Computed values

formula  space group  functional  result
RbAgSrCl$_4$  P2$_1$/m  r2SCAN+rVV10  conduction-band density-of-states effective mass 0.46 m0; electron effective density of states (Nc) at 300 K 7.9e+18 cm^-3; energy of the next conduction band above the lowest one 1.38 eV; hole effective mass m$_p$* 2.2 m0; density-of-states mass m$_d$* for holes 5.9 m0; valence band effective density of states N$_v$ at 300 K 3.6e+20 cm^-3
Sr4BiPO  I4mm  r2SCAN+rVV10  conduction-band density-of-states effective mass 0.35 m0; electron effective density of states (Nc) at 300 K 5.2e+18 cm^-3; energy of the next conduction band above the lowest one 0.35 eV; hole effective mass m$_p$* 0.48 m0; density-of-states mass m$_d$* for holes 2.2 m0; valence band effective density of states N$_v$ at 300 K 8.2e+19 cm^-3
BaFe$_2$F$_8$  C2  r2SCAN+U  conduction-band density-of-states effective mass 49 m0; electron effective density of states (Nc) at 300 K 8.7e+21 cm^-3; splitting between the lowest CB and the next like-spin CB 0.01 eV; hole effective mass m$_p$* 13 m0; density-of-states mass m$_d$* for holes 15 m0; valence band effective density of states N$_v$ at 300 K 1.5e+21 cm^-3
RbLiCN2  P2/c  r2SCAN  conduction-band density-of-states effective mass 1.1 m0; electron effective density of states (Nc) at 300 K 2.9e+19 cm^-3; energy of the next conduction band above the lowest one 0.20 eV; hole effective mass m$_p$* 1.7 m0; density-of-states mass m$_d$* for holes 3.4 m0; valence band effective density of states N$_v$ at 300 K 1.6e+20 cm^-3
Rb$_2$NaRhCl$_6$  P$\bar{3}$m1  r2SCAN+rVV10  conduction-band density-of-states effective mass 4.6 m0; electron effective density of states (Nc) at 300 K 2.4e+20 cm^-3; energy of the next conduction band above the lowest one 0.31 eV; hole effective mass m$_p$* 5.5 m0; density-of-states mass m$_d$* for holes 8.6 m0; valence band effective density of states N$_v$ at 300 K 6.3e+20 cm^-3
GdSc$_3$(BO$_3$)$_4$  R32  r2SCAN  conduction-band density-of-states effective mass 29 m0; electron effective density of states (Nc) at 300 K 4e+21 cm^-3; splitting between the lowest CB and the next like-spin CB 0.00 eV; opposite-spin CB edge relative to the overall CB minimum 1.07 eV; hole effective mass m$_p$* 3.2 m0; density-of-states mass m$_d$* for holes 2.3 m0
ScAlIrO$_6$  P$\bar{3}$1c  r2SCAN  conduction-band density-of-states effective mass 7.3 m0; electron effective density of states (Nc) at 300 K 5e+20 cm^-3; splitting between the lowest CB and the next like-spin CB 0.00 eV; hole effective mass m$_p$* 10 m0; density-of-states mass m$_d$* for holes 13 m0; valence band effective density of states N$_v$ at 300 K 1.1e+21 cm^-3
Sr$_2$Co$_2$O$_5$  Cm  r2SCAN+U  conduction-band density-of-states effective mass 12 m0; electron effective density of states (Nc) at 300 K 1.1e+21 cm^-3; splitting between the lowest CB and the next like-spin CB 0.00 eV; opposite-spin CB edge relative to the overall CB minimum 0.03 eV; hole effective mass m$_p$* 3.1 m0; density-of-states mass m$_d$* for holes 2.7 m0
potassium pentafluorotellurate  Pbcm  r2SCAN  conduction-band density-of-states effective mass 1.1 m0; electron effective density of states (Nc) at 300 K 2.7e+19 cm^-3; energy of the next conduction band above the lowest one 0.05 eV; hole effective mass m$_p$* 4.2 m0; density-of-states mass m$_d$* for holes 3.7 m0; valence band effective density of states N$_v$ at 300 K 1.8e+20 cm^-3
Cs$_2$CdZnCl$_6$  Fm$\bar{3}$m  r2SCAN+rVV10  conduction-band density-of-states effective mass 0.26 m0; electron effective density of states (Nc) at 300 K 3.4e+18 cm^-3; energy of the next conduction band above the lowest one 4.24 eV; hole effective mass m$_p$* 1.2 m0; density-of-states mass m$_d$* for holes 5.9 m0; valence band effective density of states N$_v$ at 300 K 3.6e+20 cm^-3
C$_{14}$H$_{12}$N$_4$O$_5$  P$\bar{1}$  r2SCAN+rVV10  conduction-band density-of-states effective mass 13 m0; electron effective density of states (Nc) at 300 K 1.2e+21 cm^-3; energy of the next conduction band above the lowest one 0.00 eV; hole effective mass m$_p$* 19 m0; density-of-states mass m$_d$* for holes 8.6 m0; valence band effective density of states N$_v$ at 300 K 6.3e+20 cm^-3
Cs$_2$Be$_2$S$_3$  C2/c  r2SCAN+rVV10  conduction-band density-of-states effective mass 1.8 m0; electron effective density of states (Nc) at 300 K 6.1e+19 cm^-3; energy of the next conduction band above the lowest one 0.19 eV; hole effective mass m$_p$* 2.6 m0; density-of-states mass m$_d$* for holes 2.8 m0; valence band effective density of states N$_v$ at 300 K 1.2e+20 cm^-3